Pna21 MgSiN2(010) on R-3c Ga2O3(01-12) | r2SCAN+rVV10 | work of separation 3.47 J/m² | shortest distance across 1.68 Å | interface dipole -0.710 eV